Computed values

Na4CdP2 (space group R-3m) by r2SCAN → unit cell volume (hexagonal axes, 21 atoms) 552.3 Å³, volume per atom 26.30 Å³
Hf2Co2SnSb (space group P-4m2) by r2SCAN → unit cell volume 111.2 Å³, number of formula units Z 1
CoRuSi2 (space group P4/mmm) by PBEsol → cell volume V (Z = 1) 45.97 Å³, volume per atom 11.49 Å³
Na3TaSe4 (space group I-42m) by HSE06 → conventional cell volume 520.8 Å³, number of atoms in the cell 16
TaVIr2O8 (space group Immm) by HSE06 → unit-cell volume (Z = 2) 256.7 Å³
C2P4O4Se3 (space group C2/c) by rVV10 → unit cell volume 1022 Å³, number of atoms in the cell 52
18R-ZnS (space group R3m) by r2SCAN → volume of the unit cell (hexagonal axes) 703.7 Å³, number of atoms in the cell 36
VHf2TaO8 (space group P2/m) by SevenNet-l3i5 (machine-learned potential) → unit-cell volume (12 atoms) 146.0 Å³
Zr2TaRh (space group Cmmm) by HSEsol → cell volume (Z = 2) 147.3 Å³
NbMo2Rh (space group Ama2) by r2SCAN → cell volume V (Z = 4) 252.9 Å³
Ca12Ni2Sb3 (space group I4/mmm) by r2SCAN → unit cell volume (34 atoms) 1026 Å³, volume per atom 30.19 Å³
cobalt dioxide (space group I-42d) by r2SCAN+U → conventional cell volume (12 atoms) 228.7 Å³